Y2C3 [I-43d] was studied in r²SCAN, where its 4d-projected local density of states at the Fermi level per eV per yttrium atom equals 0.31 and its 2p-projected local density of states at the Fermi level per eV per carbon atom equals 0.16.